Crystal; Space group; Method; Result
Ca5Pd6In; Immm; r²SCAN; "unscreened plasma frequency 4.24 eV; RMS Fermi velocity 6.47 ×10⁵ m/s; ρ0λ product 18.7 ×10⁻¹⁶ Ω m²; smallest principal plasma frequency 3.93 eV; maximum plasma frequency 4.46 eV; product of bulk resistivity and mean free path (ρ0λ) along the optimal axis 16.8 ×10⁻¹⁶ Ω m²"
Sr3Rh3Sn; Cmcm; r²SCAN; "unscreened plasma frequency 2.55 eV; RMS Fermi velocity 3.38 ×10⁵ m/s; ρ0λ product 28.3 ×10⁻¹⁶ Ω m²; smallest principal plasma frequency 1.63 eV; maximum plasma frequency 3.66 eV; product of bulk resistivity and mean free path (ρ0λ) along the optimal axis 15.6 ×10⁻¹⁶ Ω m²"
LaScTiIr2; I-4m2; r²SCAN; "unscreened plasma frequency 2.41 eV; RMS Fermi velocity 2.48 ×10⁵ m/s; ρ0λ product 23.2 ×10⁻¹⁶ Ω m²; smallest principal plasma frequency 2.28 eV; maximum plasma frequency 2.47 eV; product of bulk resistivity and mean free path (ρ0λ) along the optimal axis 21.4 ×10⁻¹⁶ Ω m²"
Ba2Pd6CuSb (barium palladium copper antimonide); C2/m; r²SCAN; "unscreened plasma frequency 2.50 eV; RMS Fermi velocity 4.04 ×10⁵ m/s; ρ0λ product 33.1 ×10⁻¹⁶ Ω m²; smallest principal plasma frequency 2.03 eV; maximum plasma frequency 2.75 eV; product of bulk resistivity and mean free path (ρ0λ) along the optimal axis 28.4 ×10⁻¹⁶ Ω m²"
intermetallic MgAg2Zn; Imm2; r²SCAN; "unscreened plasma frequency 7.24 eV; RMS Fermi velocity 12.5 ×10⁵ m/s; ρ0λ product 12.3 ×10⁻¹⁶ Ω m²; smallest principal plasma frequency 5.75 eV; maximum plasma frequency 7.89 eV; product of bulk resistivity and mean free path (ρ0λ) along the optimal axis 10.9 ×10⁻¹⁶ Ω m²"
La2Nb2O5S2; I4/mmm; r²SCAN; "unscreened plasma frequency 2.54 eV; RMS Fermi velocity 4.74 ×10⁵ m/s; ρ0λ product 36.7 ×10⁻¹⁶ Ω m²; smallest principal plasma frequency 0.02 eV; maximum plasma frequency 3.11 eV; product of bulk resistivity and mean free path (ρ0λ) along the optimal axis 24.5 ×10⁻¹⁶ Ω m²"
SrMgPt2Al2; P-3m1; r²SCAN; "unscreened plasma frequency 5.71 eV; RMS Fermi velocity 7.66 ×10⁵ m/s; ρ0λ product 12.4 ×10⁻¹⁶ Ω m²; smallest principal plasma frequency 2.83 eV; maximum plasma frequency 6.70 eV; product of bulk resistivity and mean free path (ρ0λ) along the optimal axis 9.35 ×10⁻¹⁶ Ω m²"
intermetallic Ca3Ru2Ga9; Immm; r²SCAN; "unscreened plasma frequency 3.24 eV; RMS Fermi velocity 3.73 ×10⁵ m/s; ρ0λ product 19.0 ×10⁻¹⁶ Ω m²; smallest principal plasma frequency 2.52 eV; maximum plasma frequency 4.04 eV; product of bulk resistivity and mean free path (ρ0λ) along the optimal axis 13.6 ×10⁻¹⁶ Ω m²"
ZrPt7Si2 (zirconium platinum silicide); I4/mmm; r²SCAN; "unscreened plasma frequency 4.50 eV; RMS Fermi velocity 7.59 ×10⁵ m/s; ρ0λ product 19.8 ×10⁻¹⁶ Ω m²; smallest principal plasma frequency 3.91 eV; maximum plasma frequency 4.76 eV; product of bulk resistivity and mean free path (ρ0λ) along the optimal axis 18.2 ×10⁻¹⁶ Ω m²"
Zr6ZnAs2; P-62m; r²SCAN; "unscreened plasma frequency 2.75 eV; RMS Fermi velocity 3.32 ×10⁵ m/s; ρ0λ product 22.3 ×10⁻¹⁶ Ω m²; smallest principal plasma frequency 1.91 eV; maximum plasma frequency 3.94 eV; product of bulk resistivity and mean free path (ρ0λ) along the optimal axis 11.1 ×10⁻¹⁶ Ω m²"
Y2TiPt3Ge4; P-4m2; r²SCAN; "unscreened plasma frequency 3.27 eV; RMS Fermi velocity 4.68 ×10⁵ m/s; ρ0λ product 25.8 ×10⁻¹⁶ Ω m²; smallest principal plasma frequency 1.00 eV; maximum plasma frequency 3.94 eV; product of bulk resistivity and mean free path (ρ0λ) along the optimal axis 18.6 ×10⁻¹⁶ Ω m²"
SrCa2Mg; P4/mmm; r²SCAN; "unscreened plasma frequency 4.24 eV; RMS Fermi velocity 5.05 ×10⁵ m/s; ρ0λ product 15.1 ×10⁻¹⁶ Ω m²; smallest principal plasma frequency 4.17 eV; maximum plasma frequency 4.40 eV; product of bulk resistivity and mean free path (ρ0λ) along the optimal axis 13.6 ×10⁻¹⁶ Ω m²"
intermetallic BaCaPtAl; R3m; r2SCAN+rVV10; "unscreened plasma frequency 3.20 eV; RMS Fermi velocity 4.30 ×10⁵ m/s; ρ0λ product 23.2 ×10⁻¹⁶ Ω m²; smallest principal plasma frequency 1.86 eV; maximum plasma frequency 3.70 eV; product of bulk resistivity and mean free path (ρ0λ) along the optimal axis 18.0 ×10⁻¹⁶ Ω m²"
La12MgNi6; Im-3; r²SCAN; "unscreened plasma frequency 2.26 eV; RMS Fermi velocity 2.41 ×10⁵ m/s; ρ0λ product 24.7 ×10⁻¹⁶ Ω m²"
Ca6Ga2Sb (calcium gallium antimonide); Immm; r²SCAN; "unscreened plasma frequency 1.95 eV; RMS Fermi velocity 3.17 ×10⁵ m/s; ρ0λ product 47.8 ×10⁻¹⁶ Ω m²; smallest principal plasma frequency 1.31 eV; maximum plasma frequency 2.69 eV; product of bulk resistivity and mean free path (ρ0λ) along the optimal axis 31.3 ×10⁻¹⁶ Ω m²"
CoMnTe; F-43m; r²SCAN; "unscreened plasma frequency 3.88 eV; RMS Fermi velocity 4.80 ×10⁵ m/s; ρ0λ product 15.7 ×10⁻¹⁶ Ω m²; current spin polarisation P 100 %"
CuMnS2 (copper manganese sulfide); I-42d; r²SCAN; "unscreened plasma frequency 3.52 eV; RMS Fermi velocity 4.48 ×10⁵ m/s; ρ0λ product 19.5 ×10⁻¹⁶ Ω m²; smallest principal plasma frequency 3.42 eV; maximum plasma frequency 3.71 eV; product of bulk resistivity and mean free path (ρ0λ) along the optimal axis 18.5 ×10⁻¹⁶ Ω m²"
intermetallic Tb4IrIn; F-43m; r²SCAN; "unscreened plasma frequency 1.52 eV; RMS Fermi velocity 1.94 ×10⁵ m/s; ρ0λ product 45.3 ×10⁻¹⁶ Ω m²"
Mg3Ir4Ge4 (magnesium iridium germanide); Immm; r²SCAN; "unscreened plasma frequency 3.72 eV; RMS Fermi velocity 5.67 ×10⁵ m/s; ρ0λ product 22.4 ×10⁻¹⁶ Ω m²; smallest principal plasma frequency 3.44 eV; maximum plasma frequency 4.15 eV; product of bulk resistivity and mean free path (ρ0λ) along the optimal axis 20.3 ×10⁻¹⁶ Ω m²"
Sr2YRh4Sn3; P-4m2; r²SCAN; "unscreened plasma frequency 2.84 eV; RMS Fermi velocity 3.87 ×10⁵ m/s; ρ0λ product 24.1 ×10⁻¹⁶ Ω m²; smallest principal plasma frequency 2.12 eV; maximum plasma frequency 3.14 eV; product of bulk resistivity and mean free path (ρ0λ) along the optimal axis 19.6 ×10⁻¹⁶ Ω m²"
Hf2FeCo2IrAl2; P-4m2; r²SCAN; "unscreened plasma frequency 3.53 eV; RMS Fermi velocity 5.23 ×10⁵ m/s; ρ0λ product 22.7 ×10⁻¹⁶ Ω m²; smallest principal plasma frequency 3.27 eV; maximum plasma frequency 4.01 eV; product of bulk resistivity and mean free path (ρ0λ) along the optimal axis 18.4 ×10⁻¹⁶ Ω m²"
intermetallic Zn5Bi; P6/mmm; r²SCAN; "unscreened plasma frequency 8.11 eV; RMS Fermi velocity 11.9 ×10⁵ m/s; ρ0λ product 9.44 ×10⁻¹⁶ Ω m²; smallest principal plasma frequency 7.39 eV; maximum plasma frequency 8.45 eV; product of bulk resistivity and mean free path (ρ0λ) along the optimal axis 8.73 ×10⁻¹⁶ Ω m²"
La2AgAl3; P63/mmc; r²SCAN; "unscreened plasma frequency 3.39 eV; RMS Fermi velocity 4.41 ×10⁵ m/s; ρ0λ product 20.6 ×10⁻¹⁶ Ω m²; smallest principal plasma frequency 3.17 eV; maximum plasma frequency 3.78 eV; product of bulk resistivity and mean free path (ρ0λ) along the optimal axis 16.2 ×10⁻¹⁶ Ω m²"
intermetallic Ba2Pd3In5; Ibam; r²SCAN; "unscreened plasma frequency 3.20 eV; RMS Fermi velocity 4.29 ×10⁵ m/s; ρ0λ product 22.6 ×10⁻¹⁶ Ω m²; smallest principal plasma frequency 2.68 eV; maximum plasma frequency 3.60 eV; product of bulk resistivity and mean free path (ρ0λ) along the optimal axis 17.0 ×10⁻¹⁶ Ω m²"
Y2Zn3Ga5; Ibam; r²SCAN; "unscreened plasma frequency 4.30 eV; RMS Fermi velocity 7.43 ×10⁵ m/s; ρ0λ product 21.3 ×10⁻¹⁶ Ω m²; smallest principal plasma frequency 3.51 eV; maximum plasma frequency 4.73 eV; product of bulk resistivity and mean free path (ρ0λ) along the optimal axis 18.9 ×10⁻¹⁶ Ω m²"
Am2ZrTiO6 (americium zirconium titanium oxide); I4/m; r2SCAN+U; "unscreened plasma frequency 0.25 eV; RMS Fermi velocity 0.92 ×10⁵ m/s; ρ0λ product 902 ×10⁻¹⁶ Ω m²; smallest principal plasma frequency 0.22 eV; maximum plasma frequency 0.26 eV; product of bulk resistivity and mean free path (ρ0λ) along the optimal axis 836 ×10⁻¹⁶ Ω m²"
intermetallic Zn17In2; R-3m; r²SCAN; "unscreened plasma frequency 6.97 eV; RMS Fermi velocity 10.3 ×10⁵ m/s; ρ0λ product 11.0 ×10⁻¹⁶ Ω m²; smallest principal plasma frequency 6.42 eV; maximum plasma frequency 7.23 eV; product of bulk resistivity and mean free path (ρ0λ) along the optimal axis 10.4 ×10⁻¹⁶ Ω m²"
intermetallic Ti2Ta3W; P-1; r²SCAN; "unscreened plasma frequency 3.78 eV; RMS Fermi velocity 2.88 ×10⁵ m/s; ρ0λ product 11.0 ×10⁻¹⁶ Ω m²; smallest principal plasma frequency 3.59 eV; maximum plasma frequency 4.05 eV; product of bulk resistivity and mean free path (ρ0λ) along the optimal axis 9.60 ×10⁻¹⁶ Ω m²"
intermetallic Ce2IrIn8; P4/mmm; r²SCAN; "unscreened plasma frequency 3.33 eV; RMS Fermi velocity 4.63 ×10⁵ m/s; ρ0λ product 23.1 ×10⁻¹⁶ Ω m²; smallest principal plasma frequency 2.15 eV; maximum plasma frequency 3.78 eV; product of bulk resistivity and mean free path (ρ0λ) along the optimal axis 18.8 ×10⁻¹⁶ Ω m²"
Zr5Ga3O (zirconium gallium oxide); P6_3/mcm; r²SCAN; "unscreened plasma frequency 2.34 eV; RMS Fermi velocity 2.54 ×10⁵ m/s; ρ0λ product 25.1 ×10⁻¹⁶ Ω m²; smallest principal plasma frequency 2.06 eV; maximum plasma frequency 2.82 eV; product of bulk resistivity and mean free path (ρ0λ) along the optimal axis 16.4 ×10⁻¹⁶ Ω m²"
intermetallic Pt2Zn; P2/m; r²SCAN; "unscreened plasma frequency 6.17 eV; RMS Fermi velocity 6.74 ×10⁵ m/s; ρ0λ product 9.21 ×10⁻¹⁶ Ω m²; smallest principal plasma frequency 5.27 eV; maximum plasma frequency 7.24 eV; product of bulk resistivity and mean free path (ρ0λ) along the optimal axis 6.56 ×10⁻¹⁶ Ω m²"
HgPu2F7; P-1; r2SCAN+U; "unscreened plasma frequency 0.40 eV; RMS Fermi velocity 0.39 ×10⁵ m/s; ρ0λ product 127 ×10⁻¹⁶ Ω m²; smallest principal plasma frequency 0.14 eV; maximum plasma frequency 0.59 eV; product of bulk resistivity and mean free path (ρ0λ) along the optimal axis 59.7 ×10⁻¹⁶ Ω m²"